| compound | symmetry | theory | result |
|---|---|---|---|
| C$_{14}$H$_{11}$ClO$_2$ | P$\bar{1}$ | r2SCAN+rVV10 | cell volume V (56 atoms) 543.8 Å³; volume per atom 9.710 Å³ |
| Sr7Mn7O20 | P2/m | r2SCAN+U | conventional cell volume (Z = 1) 390.3 Å³ |
| Cu$_2$Se$_3$Si | Cc | r²SCAN | unit cell volume 496.1 Å³; number of formula units Z 4 |
| TiAuAl | P63/mmc | r2SCAN+rVV10 | unit cell volume (6 atoms) 97.32 Å³; volume per atom 16.22 Å³ |